{"compound": "monoclinic AuPt₃B", "space_group": "#12", "method": "r²SCAN", "reflectance at 450 nm [%]": 45, "reflectance at 550 nm [%]": 59, "reflectance at 633 nm [%]": 64, "reflectance at 650 nm [%]": 65}
{"compound": "rhombohedral CrTlF₆", "space_group": "#148", "system": "-0.75% biaxial strain in the (0001) plane", "method": "r2SCAN+rVV10", "cell volume per atom [Å^3/atom]": 12.8}
{"compound": "monoclinic KLiPO₃F·H₂O", "space_group": "#14", "method": "r2SCAN with spin–orbit coupling", "valence-band spin splitting Δ_v [meV]": 0.00, "α (VB spin splitting) [eV Å]": 0.00, "CB spin splitting [meV]": 0.00, "SOC-induced spin-splitting parameter α (conduction band) [eV Å]": 0.00}
{"compound": "orthorhombic ZrScCuS₄", "space_group": "#74", "system": "conduction electrons", "method": "r2SCAN with spin–orbit coupling", "remark": "The undoped crystal's own electrons and holes change the coefficient by 10 μV/K or more up to 10¹⁸ per cm³ at 300 K, up to 10¹⁹ at 600 K and up to 10²⁰ at 900 K, and the second set's often at heavier doping and lower temperature too. Those values hang on the gap, and on giving electrons and holes the same relaxation time. r2SCAN usually makes a gap too narrow. HSE06 gives these bands a gap of 0.74 eV", "highest power factor normalised by the relaxation time at 300 K [×10¹⁰ W/(m K² s)]": 3.3, "highest power factor normalised by the relaxation time at 600 K [×10¹⁰ W/(m K² s)]": 14, "highest power factor normalised by the relaxation time at 900 K [×10¹⁰ W/(m K² s)]": 31}
{"compound": "Sc2Au6In", "space_group": "C2/m", "method": "r²SCAN", "Sc-site V_zz [×10²¹ V/m²]": -1.51, "scandium electric field gradient (EFG) asymmetry parameter": 0.39, "size of the Sc NMR quadrupolar coupling C_Q [MHz]": 8.03, "highest pure quadrupole resonance frequency of scandium [MHz]": 1.69, "In-site V_zz [×10²¹ V/m²]": 2.25}
{"compound": "Cu3FeS4", "space_group": "I-42m", "method": "r2SCAN with spin–orbit coupling", "m_orb(S) for M ∥ c [μB]": -0.003, "orbital contribution to the S magnetic moment with spins oriented along the a axis [μB]": -0.003}
{"compound": "triclinic VTe₄O₁₂", "space_group": "#1", "method": "r²SCAN", "G [GPa]": 41.4, "Young's modulus of elasticity [GPa]": 101, "Poisson ratio": 0.21, "density [g/cm³]": 5.43, "modulus of hydrostatic compression [GPa]": 56.8, "universal anisotropy": 1.3}
{"compound": "Bi3W2SbO12", "space_group": "P1", "system": "holes", "method": "r2SCAN with spin–orbit coupling", "highest power factor normalised by the relaxation time at 300 K [×10¹⁰ W/(m K² s)]": 6.2, "highest power factor normalised by the relaxation time at 600 K [×10¹⁰ W/(m K² s)]": 7.5, "highest power factor normalised by the relaxation time at 900 K [×10¹⁰ W/(m K² s)]": 6.5}
{"compound": "Nb₃Sn₀.₂₅Rh₀.₇₅", "space_group": "#223", "system": "chemically disordered alloy", "method": "r²SCAN", "cell volume per atom [Å^3/atom]": 17.4}
{"compound": "tetragonal Al₂Ni₃ZnHf₂", "space_group": "#115", "method": "PBEsol", "ΔH_f [eV/atom]": -0.54}
{"compound": "rhombohedral CuCo₂Hf₄", "space_group": "#166", "system": "-2.4% uniaxial strain along [0001]", "method": "PBEsol", "D(E) averaged from about 0.2 eV below to about 0.2 eV above E_F [states/eV per atom]": 1.025, "strain energy E_s [meV/atom]": 3.595, "σ_uniaxial (tensile > 0) [GPa]": -2.803}
{"compound": "rhombohedral KBS₂", "space_group": "#167", "method": "r²SCAN", "static dielectric constant": 6.2}
{"compound": "monoclinic Sn₃Mg₂O₈", "space_group": "#12", "method": "r²SCAN", "average partial charge on magnesium by Bader partitioning [e]": 1.77, "average partial charge on tin by Bader partitioning [e]": 2.53, "average partial charge on oxygen by Bader partitioning [e]": -1.39}
{"compound": "tetragonal AlAgGeSe₄", "space_group": "#82", "method": "PBEsol", "elastic stiffness c13 [GPa]": 31.19, "elastic stiffness c33 [GPa]": 53.61, "elastic stiffness c44 [GPa]": 28.29, "isotropic Poisson ratio (VRH)": 0.273, "polycrystalline longitudinal elastic wave velocity v_l [km/s]": 3.504, "speed of sound (shear waves, polycrystal) [km/s]": 1.958}
{"compound": "ZnNi3O7", "space_group": "R-3", "method": "r2SCAN+U", "B/G ratio": 2.47, "longitudinal wave velocity [km/s]": 5.96, "transverse speed of sound [km/s]": 3.05, "mean sound speed [km/s]": 3.42, "Debye temperature [K]": 472, "κ_L,min [W/(m K)]": 1.4}
{"compound": "hexagonal Sn₃Ir₂RhMg₃", "space_group": "#189", "method": "r²SCAN", "occupation n_4d per Rh atom": 8.6, "rhodium 4d band centre (filled states only, Fermi level at zero) [eV]": -2.72, "occupation n_5d per Ir atom": 8.4, "iridium 5d band centre (filled states only, Fermi level at zero) [eV]": -2.36, "occupation n_5s per Sn atom": 1.5, "tin 5s band centre (filled states only, Fermi level at zero) [eV]": -7.95}
{"compound": "tetragonal SnFeSr₄O₈", "space_group": "#123", "method": "r2SCAN+U", "Fe-site V_zz [×10²¹ V/m²]": -4.97, "iron electric field gradient (EFG) asymmetry parameter": 0.00, "Sn-site V_zz [×10²¹ V/m²]": -0.33, "tin electric field gradient (EFG) asymmetry parameter": 0.00}
{"compound": "monoclinic Sn₄Ag₂Y₃", "space_group": "#12", "system": "Mössbauer signal from 119Sn nuclei", "method": "r²SCAN", "mean IS (vs. CaSnO₃ or SnO₂) [mm/s]": 1.87}
{"compound": "tetragonal Os₂TbSi₂", "space_group": "#139", "system": "Mössbauer signal from 189Os nuclei", "method": "r²SCAN", "Os Mössbauer isomer shift with respect to the ¹⁸⁹Ir source [mm/s]": 0.18}
{"compound": "orthorhombic Rh₅Hf₂Ge", "space_group": "#55", "method": "r²SCAN", "ΔH_f [eV/atom]": -0.95}
{"compound": "monoclinic Ga₂Te₃Se₂", "space_group": "#12", "method": "HSE06+D3(BJ)", "calculated E_gap [eV]": 1.05}
{"compound": "ZrTiNi2", "space_group": "Amm2", "method": "r²SCAN", "Zr 4d partial density of states at the Fermi level per eV per Zr atom": 0.51, "Ti 3d partial density of states at the Fermi level per eV per Ti atom": 0.74, "Ni 3d partial density of states at the Fermi level per eV per Ni atom": 0.22}
{"compound": "theta-TaN", "space_group": "#187", "method": "r²SCAN", "real relative permittivity (n² − k²) at 633 nm": 18, "Im(ε) at 633 nm": 9.1}
{"compound": "L21 Ni₂MgSb", "method": "r2SCAN+rVV10", "density [g/cm³]": 7.75, "formation energy ΔE_cp relative to the most competing phases [meV/atom]": 116, "cohesive energy [eV/atom]": 3.82, "DOS at E_F [per eV per atom]": 0.38}
{"compound": "orthorhombic Pd₂Ca₂Si(100) slab", "space_group": "#43", "system": "Ca-terminated, with Pd beneath and, on the other side, Si-terminated, with Ca beneath", "method": "r²SCAN", "mean surface energy γ [J/m^2]": 1.10, "half the trace of the mean surface stress tensor (tensile positive) [N/m]": 1.2}
{"compound": "monoclinic PuTh₂Ca₃As₆", "space_group": "#12", "method": "r2SCAN+rVV10", "energy above hull (E_hull) [meV/atom]": 10, "cohesive energy [eV/atom]": 4.95, "density [g/cm³]": 6.61, "formation energy with SOC [eV/atom]": -1.510}
{"compound": "Mg3MnN2O", "space_group": "P4/mmm", "method": "r²SCAN", "density [g/cm³]": 3.734, "mean nearest-neighbour distance [Å]": 1.981, "lattice constant a [Å]": 3.060, "cell length c [Å]": 8.164, "avg. NN distance at the Mn site (2 neighbors) [Å]": 1.847}
{"compound": "trigonal AlZn₆Ca₂", "space_group": "#164", "method": "r²SCAN", "ρλ product along the least favorable axis [×10⁻¹⁶ Ω m²]": 15.1}
{"compound": "orthorhombic ordered CdTe₀.₂₅Se₀.₇₅", "space_group": "#25", "system": "Li on the Cd site (LiCd), site 1b at 0 0.5 0.04", "method": "HSE06", "acceptor ionization energy (1-/0) [eV]": 0.05, "transition level ε(1-/0) measured down from the CBM [eV]": 1.23}
{"compound": "Bi2MnTe4", "space_group": "R-3m", "method": "r2SCAN+rVV10", "exfoliation energy [meV Å⁻²]": 18.9, "exfoliation energy without dispersion correction [meV Å⁻²]": 4.19}
{"compound": "rhombohedral Am₃Mn₂Sb₃O₁₄", "space_group": "#166", "method": "r2SCAN+U", "average partial charge on manganese by Bader partitioning [e]": 1.56, "average partial charge on americium by Bader partitioning [e]": 2.12, "average partial charge on antimony by Bader partitioning [e]": 3.07, "average partial charge on oxygen by Bader partitioning [e]": -1.34}
{"compound": "monoclinic Pd₄NbGe", "space_group": "#15", "method": "r²SCAN", "Drude plasma energy ħΩ_p [eV]": 2.88, "root-mean-square Fermi velocity [×10⁵ m/s]": 2.98, "product of electrical resistivity ρ and carrier mean free path λ [×10⁻¹⁶ Ω m²]": 19.4, "smallest principal plasma frequency [eV]": 2.29, "highest plasma frequency ω_p in any direction [eV]": 3.28, "ρλ along the most favorable axis [×10⁻¹⁶ Ω m²]": 14.9}